Simulation summary

At the r2SCAN level, a dilute O solute in HfN3Sc2 in #194 shows a heat of solution of O on N's site of -6.86 eV, a heat of solution of O on N's site at saturation of -0.77 eV and a change of volume by one atom of O on N's site of -0.9 Å³.